Within linear response in r²SCAN, B$_{2}$Mo$_{4}$SiTc (space group I4/mcm, No. 140) (spin-orbit: if heavy) is found to have a λ$_{ep}$ of 1.07.
BaIn2Ge2 (space group P-3m1) was studied in linear response in r²SCAN, where its λ$_{ep}$ equals 0.11.
Within linear response in r²SCAN, Mo$_{7}$Nb$_{9}$ (space group Pm$\bar{3}$m, No. 221) is found to have a λ$_{ep}$ of 0.32.
AlIn$_{2}$S$_{4}$ (space group Fd$\bar{3}$m, No. 227) (spin-orbit: if heavy) was studied in linear response in r²SCAN, where its λ$_{ep}$ equals 0.39.